{"formula": "Ge2Te3", "sg": "C2/m", "case": "temperature: 300, grain: 20", "xc": "Boltzmann equation in r2SCAN+rVV10", "average lattice thermal conductivity at 300 K from the Boltzmann transport equation with r2SCAN [W/mK]": 0.56, "smallest eigenvalue of the κL tensor at 300 K (r2SCAN-BTE) [W/mK]": 0.33, "κL anisotropy (max/min) at 300 K from the r²SCAN phonon BTE": 2.07, "mean relative phonon linewidth at 300 K (BTE, r2SCAN) [%]": 2.95, "ratio of coherence conductivity κc to total lattice thermal conductivity κL at 300 K (BTE with the r2SCAN functional) [%]": 13.14, "mean phonon thermal conductivity κph at 300 K and 20 nm grain size calculated using r2SCAN with van der Waals corrections [W/mK]": 0.411}
{"formula": "tetragonal Ag₂CdSnTe₄", "sg": "I4̄", "case": "temperature: 300", "xc": "Boltzmann equation in r2SCAN", "average lattice thermal conductivity at 300 K from the Boltzmann transport equation with r2SCAN [W/mK]": 1.44, "smallest eigenvalue of the κL tensor at 300 K (r2SCAN-BTE) [W/mK]": 1.42, "κL anisotropy (max/min) at 300 K from the r²SCAN phonon BTE": 1.05, "mean relative phonon linewidth at 300 K (BTE, r2SCAN) [%]": 5.60, "ratio of coherence conductivity κc to total lattice thermal conductivity κL at 300 K (BTE with the r2SCAN functional) [%]": 5.92}
{"formula": "orthorhombic MgZn₂S₃", "sg": "Imm2", "case": "temperature: 300", "xc": "Boltzmann equation in r2SCAN+rVV10", "average lattice thermal conductivity at 300 K from the Boltzmann transport equation with r2SCAN [W/mK]": 17.92, "lattice thermal conductivity along the least conductive direction at 300 K (dispersion-corrected r2SCAN) [W/mK]": 16.74, "κL anisotropy (max/min) at 300 K from the r²SCAN phonon BTE": 1.17, "mean relative phonon linewidth at 300 K (BTE, r2SCAN) [%]": 1.38, "ratio of coherence conductivity κc to total lattice thermal conductivity κL at 300 K (BTE with the r2SCAN functional) [%]": 0.74}
{"formula": "orthorhombic Ge₃SiO₈", "sg": "Cmmm", "case": "temperature: 300", "xc": "Boltzmann equation in r2SCAN+rVV10", "average lattice thermal conductivity at 300 K from the Boltzmann transport equation with r2SCAN [W/mK]": 41.00, "lattice thermal conductivity along the least conductive direction at 300 K (dispersion-corrected r2SCAN) [W/mK]": 34.9, "κL anisotropy (max/min) at 300 K from the r²SCAN phonon BTE": 1.43, "mean relative phonon linewidth at 300 K (BTE, r2SCAN) [%]": 0.70, "ratio of coherence conductivity κc to total lattice thermal conductivity κL at 300 K (BTE with the r2SCAN functional) [%]": 1.00}